Calculated properties

Calculations on Rb2In2(Te4O10)(TeO3)2 (P-1) with B3LYP yield a cell volume V (Z = 1) of 492.2 Å³.

With rVV10, we obtain for ordered TiMoS₂.₅Te₁.₅ (P3m1) a unit cell volume (12 atoms) of 263.5 Å³.

Calculations on SnSiGe (Cm) with r²SCAN yield a unit-cell volume of 305.7 Å³, a number of atoms in the cell of 12 and a volume per atom of 25.47 Å³.

Calculations on Ca₂In₃GaTe₈ (Pm) with r²SCAN yield a volume of the conventional unit cell of 478.3 Å³ and a number of formula units Z of 1.

Calculations on Hf₂MgN (Cmcm) with HSE06 yield a volume of the conventional unit cell of 269.0 Å³ and a number of atoms in the cell of 16.

With PET-OMat-S (machine-learned potential), we obtain for In₃AsP₂ (P4mm) a cell volume V of 138.0 Å³ and a number of formula units Z of 1.

With PET-OMat-S (machine-learned potential), we obtain for U₂Hf (P6/mmm) a cell volume V of 62.19 Å³, a number of formula units Z of 1 and a volume per atom of 20.73 Å³.

Calculations on Mg3Te2Cl2 (I213) with PBEsol+D3 yield a cell volume V of 673.1 Å³, a number of formula units Z of 4 and a volume per atom of 24.04 Å³.

Calculations on WGa2OF5 (I4mm) with PBEsol yield a unit cell volume of 297.8 Å³, a number of formula units Z of 2 and a volume per atom of 16.54 Å³.

With r2SCAN+rVV10, we obtain for NiCr₂S₄ (C2/m) a unit cell volume (Z = 2) of 224.8 Å³.

With Stillinger-Weber (force field), we obtain for Cd3ZnS4 (Cm) a cell volume of 376.1 Å³ and a number of formula units Z of 2.

With r²SCAN, we obtain for Na₄CO₄ (C2/c) a unit cell volume of 405.0 Å³ and a number of atoms in the cell of 36.